Calculated properties

r²SCAN run on monoclinic K2 O7 P2 Sr1 [P2_1/c, no. 14] finished: potassium 3p occupation number per atom = 6.0, centroid of the occupied K 3p PDOS (E_VBM = 0) = -11.37 eV, phosphorus 3p occupation number per atom = 1.1, centroid of the occupied P 3p PDOS (E_VBM = 0) = -4.61 eV, oxygen 2p occupation number per atom = 5.1, centroid of the occupied O 2p PDOS (E_VBM = 0) = -2.29 eV
r²SCAN run on cubic Ba1 F6 K1 Rh1 [F-43m, no. 216] finished: electron band mass = 2.30 m0
r²SCAN run on La4O4S3 [Amm2] finished: density ρ = 5.38 g/cm^3, signed distance to the hull of all other phases (positive above) = 1 meV per atom, cohesive energy per atom = 6.41 eV per atom
r2SCAN + spin-orbit coupling run on trigonal Ge1 O6 Sb1 Tl1 [P-31c, no. 163] finished: r2SCAN+SOC band gap = 1.16 eV
r2SCAN+rVV10 run on rhombohedral Cl6 Ge1 K2 Pb1 [R3, no. 146] finished: atomic volume = 30.2 Å³ per atom
r²SCAN run on Ca6CuGa5 [Cmmm] finished: second-order elastic constant C11 = 84.8 GPa, second-order elastic constant C12 = 4.7 GPa, second-order elastic constant C13 = 38.4 GPa, second-order elastic constant C22 = 86.8 GPa, second-order elastic constant C23 = 34.8 GPa, second-order elastic constant C33 = 53.8 GPa
HSE run on HgZn2SeTe2 [Imm2] finished: computed min. direct gap = 1.064 eV
HSE run on rhombohedral Cs2 I6 O18 Zr1 [R-3, no. 148] finished: computed E_g = 4.76 eV
r²SCAN run on rhombohedral silver gallium sulfide [R-3m, no. 166], with the lattice vectors of AgInS2 finished: average nearest-neighbor distance ⟨d_NN⟩ = 2.646 angstrom, mean distance d_avg of the 6 nearest atoms from the Ga site = 2.572 angstrom
r²SCAN run on YNiSb [F-43m] finished: formation energy = -0.99 eV per atom
r2SCAN + spin-orbit coupling run on monoclinic Bi1 Rb1 S4 Si1 [P2_1/c, no. 14] finished: S_undoped(900 K) with DOS scattering = -889 μV K⁻¹
r2SCAN+rVV10 run on monoclinic N1 O1 Sn1 [C2/m, no. 12], 119Sn Mössbauer spectroscopy finished: δ_IS (Sn, rel. to CaSnO3 or SnO2) = 3.05 mm/s, quadrupole splitting ΔE_Q of Sn = 2.50 mm/s, electric field gradient (EFG) V_zz at tin nuclei = -30.1 ×10²¹ V/m², Sn-site field-gradient asymmetry parameter = 0.14
r2SCAN + spin-orbit coupling run on Ni9PdAl2 [P4/mmm] finished: spin magnetization μ₀M = 0.38 T
r2SCAN+rVV10 run on rhombohedral Ge1 S3 Se3 Sn2 [R3, no. 146], with the lattice vectors of HfSn2S3Se3 finished: average nearest-neighbor distance ⟨d_NN⟩ = 2.546 angstrom, mean distance d_avg of the 6 nearest atoms from the Ge site = 2.530 angstrom
r²SCAN run on tetragonal Al4 In1 P5 (211) [I-4, no. 82] finished: surface energy per unit area = 1.19 J m-2
CAM-B3LYP run on orthorhombic K2 Pt1 S2 [Immm, no. 71] finished: computed E_g = 5.51 eV